Simulation summary

KFe<sub>3</sub>(SO<sub>4</sub>)<sub>2</sub>(OH)<sub>6</sub> (space group R-3m)
functional: r2SCAN+U
net magnetic moment μ: 0.2 μB per atom

tetragonal C5MnTi4 (space group I4/m, #87)
functional: DFT (r2SCAN)
net magnetic moment μ: 0.0 μB per atom

Ti5O8 (space group P1)
functional: r2SCAN+U
net magnetic moment μ: 0.2 μB per atom

Cs2LiCrH6 (space group P-3m1)
functional: DFT (r2SCAN)
net magnetic moment μ: 0.0 μB per atom

TiNbO<sub>4</sub> (space group I4<sub>1</sub>md)
functional: r2SCAN+U
net magnetic moment μ: 0.0 μB per atom

ZnRuSbO<sub>6</sub> (space group P4<sub>2</sub>nm)
functional: DFT (r2SCAN)
net magnetic moment μ: 0.0 μB per atom

SrFeSiO4 (space group Pnma)
functional: r2SCAN+U
remark: the magnetic order is undecided
net magnetic moment μ: 0.0 μB per atom

SrCa<sub>3</sub>Mn<sub>4</sub>O<sub>12</sub> (space group Pmc2<sub>1</sub>)
functional: r2SCAN+U
net magnetic moment μ: 0.0 μB per atom

Sr<sub>2</sub>Rh<sub>3</sub>Sn (space group R-3m)
functional: DFT (r2SCAN)
net magnetic moment μ: 0.0 μB per atom

CeAuGe (space group P6<sub>3</sub>mc)
functional: DFT (r2SCAN)
net magnetic moment μ: 0.0 μB per atom

CsSi<sub>2</sub> (space group P-3m1)
functional: optB86b-vdW
net magnetic moment μ: 0.0 μB per atom

AgPdTi<sub>2</sub>F<sub>11</sub> (space group C2/m)
functional: DFT (r2SCAN)
net magnetic moment μ: 0.0 μB per atom

SnMoO<sub>4</sub> (space group I4<sub>1</sub>md)
functional: DFT (r2SCAN)
net magnetic moment μ: 0.3 μB per atom

Sr<sub>6</sub>Pd<sub>2</sub>N (space group P2<sub>1</sub>/c)
functional: DFT (r2SCAN)
net magnetic moment μ: 0.0 μB per atom

FeIrAl<sub>2</sub> (space group Fm-3m)
functional: DFT (r2SCAN)
net magnetic moment μ: 0.0 μB per atom

tetragonal Cs3Li3RbTe3 (space group P4/nmm, #129)
functional: DFT (PBEsol)
net magnetic moment μ: 0.0 μB per atom